Simulation summary

r2SCAN run on Na2Pd2PaS4 (sodium palladium protactinium sulfide) (space group #12) finished: N(E_F) with SOC = 0.15 per eV per atom
r²SCAN+rVV10 run on Cs2TeO3 (space group #150) finished: E_f = -1.67 eV atom⁻¹
r2SCAN run on BaBr2·2H2O (space group #15) finished: E_f = -1.57 eV atom⁻¹ [lab value: formation enthalpy -1366.1 kJ/mol for BaBr2(H2O)2 (298 K)]
r2SCAN run on TlLiP2O7 (space group #4) finished: average volume per atom = 13.1 Å^3/atom
r²SCAN+U run on BaCoP2O7 (space group P-1), (010) surface, ending in CoO2 over O finished: displacement of surface oxygen atoms away from the middle of the slab = -0.09 Å, displacement of surface cobalt atoms away from the middle of the slab = -0.39 Å
r2SCAN run on Y4Ru3Zn intermetallic (space group #123) finished: closest Y–Ru contact distance = 2.94 Å, closest Y–Zn contact distance = 3.00 Å
r2SCAN run on Mn2AlCr3S8 (manganese aluminum chromium sulfide) (space group #166) finished: E_f = -1.14 eV atom⁻¹
r2SCAN run on Ba3SrRhO6 (space group R-3c) finished: E_hull = 0.0 meV/atom, cohesive energy = 5.22 eV atom⁻¹, calculated density = 6.31 g/cm3
r2SCAN run on LiMnP (lithium manganese phosphide) (space group #129) finished: mean atoms-in-molecules (AIM) basin volume for Li = 3.9 Å^3, mean atoms-in-molecules (AIM) basin volume for Mn = 12.6 Å^3, mean atoms-in-molecules (AIM) basin volume for P = 30.9 Å^3
GW (G0W0@HSE06) run on Si4AsN3O2 (space group #9), P1 configuration, 31% heteroatomic pairs finished: calculated band gap = 5.14 eV
r²SCAN+rVV10 run on Cu3SeAt (space group #8) finished: closest Cu–Se contact distance = 2.38 Å, minimum Cu–Cu interatomic distance = 2.43 Å, closest Cu–At contact distance = 2.65 Å
r2SCAN run on BaRh2Ga5 intermetallic (space group #71) finished: Im ε_inter at ħω = 3 eV = 7.4, Im ε_inter at ħω = 5 eV = 7.5
PBEsol run on V3Zn6Al2Ga intermetallic (space group #12) finished: E_f = -0.16 eV atom⁻¹
r²SCAN+rVV10 with HSE06 band edges run on Cs2Ni3S4 (cesium nickel sulfide) (space group #194), S-site vacancy, 4e Wyckoff site, (x, y, z) = (0, 0, 0.15) finished: ZPL position for electron capture by a center of charge +1 = 1.68 eV, Franck-Condon shift d_FC for capture of an electron by a center of charge +1 = 0.04 eV, emission peak energy for radiative electron capture in charge state +1 = 1.64 eV, luminescence band width at 300 K for capture of an electron by the defect with charge +1 = 0.11 eV
r²SCAN with HSE06 band edges run on Li2Rb2SiO4 (space group #2), Ce replacing Li, most favourable growth environment for this defect, position 2i, (x, y, z) = (0.2, 0.59, 0.42) finished: defect formation energy at the valence band maximum (q = +3) = -4.23 eV, defect formation energy at the valence band maximum (q = +2) = -3.57 eV, defect formation energy at the valence band maximum (q = +1) = 0.49 eV, defect formation energy at the valence band maximum (q = 0) = 5.52 eV, defect formation energy at the valence band maximum (q = -1) = 11.38 eV
HSE06+SOC run on SnTaO3 (tin tantalum oxide) (space group #5), p-type transport finished: largest ratio of power factor to scattering time at 300 K = 4.4 ×10¹⁰ W/(m K² s), largest ratio of power factor to scattering time at 600 K = 7.7 ×10¹⁰ W/(m K² s), largest ratio of power factor to scattering time at 900 K = 14 ×10¹⁰ W/(m K² s)
HSE06 run on HfZrO4 (space group Pc), F on O's site next to Sc on Hf's site, an ordered alloy finished: pairing energy ((F_O-Sc_Hf)^{•} from F_O^{•} + Sc_Hf^{×}, positive if bound) = 0.23 eV, pairing energy ((F_O-Sc_Hf)^{×} from F_O^{•} + Sc_Hf′, positive if bound) = 0.47 eV, pairing energy ((F_O-Sc_Hf)′ from F_O^{×} + Sc_Hf′, positive if bound) = 0.27 eV, pairing energy ((F_O-Sc_Hf)′′ from F_O′ + Sc_Hf′, positive if bound) = 0.09 eV
HSE06+SOC run on MgCd2O3 (magnesium cadmium oxide) (space group #9), p-type transport finished: thermoelectric power at 900 K and a carrier density of 1e+18 cm⁻³ = 844 uV/K, thermoelectric power at 900 K and a carrier density of 1e+19 cm⁻³ = 646 uV/K, thermoelectric power at 900 K and a carrier density of 1e+20 cm⁻³ = 448 uV/K, thermoelectric power at 900 K and a carrier density of 1e+21 cm⁻³ = 254 uV/K
r2SCAN run on CaCrNiP2 (calcium chromium nickel phosphide) (space group #119) finished: spectral position of the reflectivity minimum = 400 nm, reflectivity at the dip wavelength = 33 %
r²SCAN+rVV10 with HSE06 band edges run on film of cubic titanium nitride (100) on cubic barium fluoride (110) (remark: this method failed a lab check: a barrier's change between two metals on one substrate) finished: Schottky barrier height for electrons = 1.59 eV, Schottky barrier height for holes = 7.25 eV
r²SCAN+rVV10 run on bismuth (0001)/lanthanum phosphate (001) stack finished: interfacial separation = 2.42 Å
r²SCAN+SOC run on Ta4GaTeSe3S4 (space group R3m) (remark: doubtful: the cell and its end members may not have kept one structure) finished: formation energy referenced to the F-43m phases of Ta4GaTe4S4 and Ta4GaSe4S4 = 6.057 meV/atom
r2SCAN run on InNaP2O7 (space group #14) finished: max. polar LO freq. = 1268 cm-1
r²SCAN+rVV10 run on Pd0.5Ni0.5Te2 (space group #164), statistically disordered mixed crystal finished: ΔE_mix = 5.0 meV/atom, interaction parameter Ω = 0.060 eV per shared site, calculated density = 7.91 g/cm3, V/V_Vegard − 1 = 0.4 %
r2SCAN run on La2MgRh4Sb3 (lanthanum magnesium rhodium antimonide) (space group #115) finished: G = 32.6 GPa, Young's modulus = 89.7 GPa, Poisson ratio = 0.37, calculated density = 8.45 g/cm3, B = 118 GPa, elastic anisotropy (universal index) = 0.87
r²SCAN shifted to the HSE06 gap run on LiCuF4 (lithium copper fluoride) (space group #12) finished: refractive index extrapolated to infinite wavelength = 1.68, electronic dielectric constant = 2.82, refractive index at 589 nm = 1.73, long-wavelength Δn = 0.384, birefringence at 589 nm = 0.433, Abbe number V_d = 18
PBEsol run on Pd4PtS (space group C2/m) finished: average DOS within approximately ±0.2 eV of the Fermi level = 0.828 states/eV per atom
r²SCAN+rVV10 run on monolayer HfS2 on Ta(100) (remark: the sheet didn't stay whole) finished: work of separation without relaxation = 2.62 J/m^2, interfacial spacing = 1.87 Å, contact work function = 3.98 eV, ΔE_vac on adding the sheet = 1.06 eV
r²SCAN+U run on Sr2PbPuO6 (strontium lead plutonium oxide) (space group #14) finished: E_hull = 79 meV/atom, calculated density = 7.48 g/cm3
r2SCAN run on NiTi4S8 (space group C2/m), (001) surface, ending in 2 S over NiTi2 and, on the other side, ending in 2 S over 2 Ti finished: γ_avg = 0.60 J/m^2, azimuthally averaged mean surface stress (tensile > 0) = 0.8 N/m
r²SCAN+U run on Mn2P2O7 (space group P21/c) finished: Neel temperature = 5.8 K, mean-field critical temperature = 11 K, Curie–Weiss temperature = -1.7 K, energy span of the magnon dispersion = 2.2 meV, maximum magnon velocity v_max = 0.40 km/s, velocity of the slowest spin waves = 0.10 km/s [lab value: Mn2P2O7 (C2/m): Néel temperature 14 K, Curie-Weiss temperature -23 K (fit 195-770 K)]
r²SCAN+rVV10 run on Ag3Hg2Cl8 (silver mercury chloride) (space group #12) finished: magnetization M = 0.03 Bohr magnetons per atom